## MgSnGe₂N₄ (Cm, monoclinic)
SevenNet-0 (machine-learned potential) results
unit cell volume (16 atoms): 224.7 Å³

## YNi4Sn (Cmmm)
mBEEF results
unit cell volume: 179.1 Å³
number of atoms in the cell: 12
volume per atom: 14.92 Å³

## CaVTeO6 (P-31c)
r²SCAN results
unit cell volume: 228.2 Å³
number of atoms in the cell: 18

## Ti2SbS6 (C2/m)
r²SCAN+rVV10 results
unit cell volume: 381.8 Å³
number of atoms in the cell: 18

## zinc aluminate (Cmcm, orthorhombic)
SevenNet-0+D3(BJ) (machine-learned potential) results
unit cell volume: 246.4 Å³
number of atoms in the cell: 28
volume per atom: 8.800 Å³

## InGa₂Al₃As₂P₄ (Cm, monoclinic)
PBEsol results
unit cell volume (Z = 2): 525.8 Å³

## ScCuSi (P6₃mc, hexagonal)
r²SCAN results
unit cell volume: 93.84 Å³
number of atoms in the cell: 6
volume per atom: 15.64 Å³

## NaAgSe (P4/nmm, tetragonal)
MACE-MPA-0 (machine-learned potential) results
unit cell volume: 133.9 Å³
number of formula units Z: 2